P63/mmc C(0001) on P63/m Si3N4(10-10) was studied in r²SCAN+rVV10 (remark: this method failed a lab check: work of separation), where its W_sep equals 0.439 J/m^2.
Within r²SCAN+rVV10, Fm-3m Pt(110) on Im-3m W(110) is found to have a W_sep of 5.53 J/m^2, a minimum atom–atom distance between film and substrate of 2.56 Å and a contact potential difference Φ(film) − Φ(substrate) of 0.510 eV.
NaCl(100) on top of AgCu₂PS₄(010) was studied in r²SCAN+rVV10, where its W_sep equals 0.248 J/m^2, its minimum atom–atom distance between film and substrate equals 3.02 Å and its interface dipole equals -0.132 eV.
Within r²SCAN+rVV10, Ti₈C₅(0001) on top of AlN(0001)A, coincidence cell 2 (remark: this method failed a lab check: work of separation) is found to have a W_sep of 4.52 J/m^2.
Li₃TaO₄(010) on top of orthorhombic BaTiO₃(100) was studied in r²SCAN+rVV10, where its W_sep equals 1.96 J/m^2, its minimum atom–atom distance between film and substrate equals 1.99 Å and its interface dipole equals -0.41 eV.
Hf(0001) on top of Ru(0001), coincidence cell 4 was studied in r²SCAN+rVV10, where its W_sep equals 5.44 J/m^2, its minimum atom–atom distance between film and substrate equals 2.54 Å and its contact potential difference Φ(film) − Φ(substrate) equals -0.386 eV.
Ag₂ZnSnS₄(001) on top of NaH(100) was studied in r²SCAN+rVV10, where its W_sep equals 0.77 J/m^2, its minimum atom–atom distance between film and substrate equals 1.74 Å and its interface dipole equals 1.50 eV.
Within r²SCAN+rVV10, a Pt(001)/Sb₂O₃(100) (valentinite structure) stack (remark: this method failed a lab check: a work of adhesion's change between two substrates) is found to have a W_sep of 1.10 J/m^2, a metal–substrate work of adhesion W_a (not exceeding 2σ_metal) of 1.10 J/m^2 and an angle of contact of 124 °.
Within r²SCAN+rVV10, CdBr₂(0001) [4H polytype] on top of CuInO₂(01-12) is found to have a W_sep of 0.34 J/m^2, a minimum atom–atom distance between film and substrate of 3.10 Å and an interface dipole of -0.43 eV.
CdZnTe₂(100) [zincblende (110)] on top of LaFeO₃(100) was studied in r²SCAN+rVV10, where its W_sep equals 0.71 J/m^2, its minimum atom–atom distance between film and substrate equals 1.95 Å and its interface dipole equals 0.66 eV.
an Os(0001)/B-ended ScB₂(11−21) (aluminium diboride structure) stack was studied in r²SCAN+rVV10, where its W_sep equals 4.95 J/m^2, its metal–substrate work of adhesion W_a (not exceeding 2σ_metal) equals 4.95 J/m^2, its angle of contact equals 69 ° and its interfacial distance equals 1.56 Å.
bcc W(110) on top of ThO₂(111), coincidence cell 2 was studied in r²SCAN+rVV10 (remark: this method failed a lab check: work of separation), where its W_sep equals 1.48 J/m^2.
Within r²SCAN+rVV10, P63/mmc Tc(10-10) on Fm-3m TaN(100), fit 2 is found to have a W_sep of 3.54 J/m^2, a minimum atom–atom distance between film and substrate of 2.23 Å and a contact potential difference Φ(film) − Φ(substrate) of 1.49 eV.
Within r²SCAN+rVV10, LiF(100) on top of Ba₂ZnN₂(001) is found to have a W_sep of 0.503 J/m^2, a minimum atom–atom distance between film and substrate of 2.11 Å and an interface dipole of 1.11 eV.
LiCl(100) on top of CuInSe₂(101) was studied in r²SCAN+rVV10, where its W_sep equals 0.182 J/m^2, its minimum atom–atom distance between film and substrate equals 2.66 Å and its interface dipole equals -0.819 eV.
Within r²SCAN+rVV10, Hf₅Te₄(100) on top of tetragonal PbTiO₃(100) (remark: this method failed a lab check: work of separation) is found to have a W_sep of 0.53 J/m^2.